Crystal & Symmetry & Theory & Remark & E_onset (direct absorption, α = 1/μm) [eV] & Calculated optical absorption onset relative to E_g [eV] & E_onset (direct absorption, α = 10/μm) [eV] & 589 nm absorption coefficient due to k-conserving transitions [per μm] & Limiting efficiency of a 0.5-micrometre-thick solar cell based on the direct absorption spectrum [%] \\
\hline
monoclinic Y2MgPtO6 & P21/c & r2SCAN shifted to the HSE06 gap & - & 4.17 & 0.21 & 4.54 & 0.00 & 0.0 \\
monoclinic Er2CuB4O10 & P21/c & r2SCAN shifted to the HSE06 gap & 4f levels left out & 3.96 & 0.12 & 5.03 & 0.00 & 0.0 \\
NaBaMoF6 & P312 & r2SCAN+U shifted to the HSE06 gap & - & 6.45 & 2.05 & 8.43 & 0.00 & 0.0 \\
monoclinic Cs3HS2O8 & C2/m & r2SCAN shifted to the HSE06 gap & - & 8.20 & 0.96 & 8.73 & 0.00 & 0.0 \\
triclinic C11H8Cl2N2OS & P-1 & r2SCAN+rVV10 shifted to the HSE06 gap & - & 4.47 & 0.00 & 4.47 & 0.00 & 0.0 \\
Li4YSbO6 & C2 & r2SCAN shifted to the HSE06 gap & - & 5.44 & 0.27 & 5.98 & 0.00 & 0.0 \\
BaGdF5 & C2/c & r2SCAN shifted to the HSE06 gap & - & 9.37 & 0.09 & 9.59 & 0.00 & 0.0 \\
monoclinic NaHgBrF2 & P21/m & r2SCAN+rVV10 shifted to the HSE06 gap & - & 3.69 & 0.16 & 4.34 & 0.00 & 0.6 \\
orthorhombic CdVO3Cl & Pnma & r2SCAN shifted to the HSE06 gap & - & 4.25 & 0.21 & 4.37 & 0.00 & 0.0 \\
RbCaGaF6 & Imma & r2SCAN shifted to the HSE06 gap & - & 8.59 & 0.31 & 9.28 & 0.00 & 0.0 \\
C12H13ClN2OS & P-1 & r2SCAN+rVV10 shifted to the HSE06 gap & - & 4.22 & 0.01 & 4.32 & 0.00 & 0.0 \\
BaSi(AsO4)2 & C2/m & r2SCAN shifted to the HSE06 gap & - & 5.94 & 0.31 & 7.04 & 0.00 & 0.0 \\
monoclinic Rb3Sr2US6 & C2/m & r2SCAN+rVV10 shifted to the HSE06 gap & - & 3.52 & 0.70 & 3.84 & 0.00 & 1.6 \\
AuC3NH5Cl & P21/m & r2SCAN+rVV10 shifted to the HSE06 gap & - & 4.57 & 0.20 & 4.57 & 0.00 & 0.0 \\
monoclinic Rb2CaCu2Cl6 & C2/m & r2SCAN+rVV10 shifted to the HSE06 gap & - & 4.42 & 0.23 & 4.96 & 0.00 & 0.0 \\
monoclinic ZrVO4F & C2/m & r2SCAN shifted to the HSE06 gap & - & 4.48 & 0.30 & 4.83 & 0.00 & 0.0 \\
orthorhombic Eu2O2(CO3) & Cmcm & r2SCAN shifted to the HSE06 gap & - & 3.28 & 0.02 & 3.53 & 0.00 & 2.3 \\
tetragonal Cs2PbBr2F2 & I4/mmm & r2SCAN+rVV10 shifted to the HSE06 gap & - & 4.22 & 0.02 & 5.13 & 0.00 & 0.0 \\
monoclinic CaCrO2Br & C2/m & r2SCAN+U shifted to the HSE06 gap & - & 4.01 & 0.01 & 4.31 & 0.00 & 0.0 \\
Rb3GdV2O8 & P-3m1 & r2SCAN shifted to the HSE06 gap & - & 5.06 & 0.12 & 5.33 & 0.00 & 0.0 \\
monoclinic Sc2(SeO3)(SeO4)(TeO3) & P21/c & r2SCAN shifted to the HSE06 gap & - & 5.46 & 0.08 & 5.79 & 0.00 & 0.0 \\
trigonal Sr2CaSe3 & P-3m1 & r2SCAN+rVV10 shifted to the HSE06 gap & - & 3.77 & 0.77 & 3.88 & 0.00 & 0.3 \\
orthorhombic rubidium guanidinate & Pnma & r2SCAN+rVV10 shifted to the HSE06 gap & - & 5.58 & 0.16 & 6.06 & 0.00 & 0.0 \\
CaScIO6 & P-31c & r2SCAN shifted to the HSE06 gap & - & 5.16 & 0.41 & 5.63 & 0.00 & 0.0 \\
monoclinic YI2Cl & C2/m & r2SCAN+rVV10 shifted to the HSE06 gap & - & 4.10 & 0.35 & 4.31 & 0.00 & 0.0 \\
tetragonal NaZn2GaS4 & I-42m & r2SCAN shifted to the HSE06 gap & - & 3.44 & 0.09 & 4.41 & 0.00 & 1.6 \\
KMg2FeAlSi3O12 & P1 & r2SCAN+U shifted to the HSE06 gap & - & 3.07 & 0.09 & 3.54 & 0.00 & 3.5 \\
tetragonal Li6CuF8 & I4/mmm & r2SCAN shifted to the HSE06 gap & - & 4.36 & 0.10 & 7.88 & 0.00 & 0.0 \\
monoclinic SrSb2O4 & C2/m & r2SCAN+rVV10 shifted to the HSE06 gap & - & 4.25 & 0.29 & 4.41 & 0.00 & 0.0 \\
SrAl2S4 & Cccm & r2SCAN shifted to the HSE06 gap & - & 5.30 & 0.30 & 5.88 & 0.00 & 0.0 \\
rhombohedral ordered Na0.375Li0.625Br & R-3m & r2SCAN shifted to the HSE06 gap & - & 5.81 & 0.01 & 6.48 & 0.00 & 0.0 \\
Na4Pa3UN8 & R-3m & r2SCAN shifted to the HSE06 gap & - & 3.15 & 0.02 & 4.78 & 0.00 & 2.8 \\